DFT results

| Formula | Theory | Remark | Electron barrier [eV] | Hole barrier [eV] |
|---|---|---|---|---|
| HfSi2 on Si(111), with segregated C | r2SCAN with HSE06 band edges | this method failed its lab check | 0.42 | 0.70 |